Computed values

Formula	Symmetry	System	Theory	Remark	Result
MgGaON	Pca21	for T = 300 K	r2SCAN meta-GGA	-	median free path (heat carriers) 180 nm; median speed (heat carriers) 3.7 km/s; median lifetime (heat carriers) 42 ps
BiSnSe2I	P21/m	-	r²SCAN+rVV10	-	volume 37.5 Å³ per atom
gallium selenide (Ga2Se5)	C2/m	-	r²SCAN+rVV10	-	electron mass (along b) 0.14 m_e; electron mass (at 21° from c) 0.31 m_e; electron mass (at 21° from the normal to the bc plane) 0.77 m_e
strontium zirconium oxide (Sr2Zr7O16)	R-3	Sr_Zr, 18f lattice site located at 0.0, 0.37, 0.89	r²SCAN with HSE06 band edges	further charges may be stable	zero phonon line (electron capture at charge -1) 4.46 eV; relaxation energy (electron capture at charge -1) 1.23 eV; mean phonon energy (electron capture at charge -1) 54 meV; lower bound on the Huang Rhys factor (electron capture at charge -1) 22.8; classical barrier to nonradiative capture (electron capture at charge -1) 2.13 eV; emission peak if radiative (electron capture at charge -1) 3.24 eV
TaSbN2	R-3m	-	r²SCAN+rVV10	-	calculated band gap 0.00 eV
Rb4P2Se6·4H2O	Pnnm	-	r²SCAN shifted to the HSE06 gap	-	refractive index at long wavelengths 2.01; electronic permittivity 4.02; refractive index at 589 nm 2.10; birefringence at long wavelengths 0.140; birefringence at 589 nm 0.177; onset of direct absorption at 1 per μm 3.23 eV
titanium vanadium oxide (Ti2VO6)	Pnnm	-	r²SCAN+U shifted to the HSE06 gap	-	refractive index at long wavelengths 2.32; electronic permittivity 5.37; refractive index at 589 nm 2.41; birefringence at long wavelengths 0.186; birefringence at 589 nm 0.208; Abbe number 18
C6H12CoN8O8	P-1	-	r²SCAN+rVV10	-	field gradient Vzz (Co) -14.8 ×10²¹ V/m²; field gradient's asymmetry (Co) 0.35; quadrupole coupling size (Co) 150 MHz; highest NQR line (Co) 31.8 MHz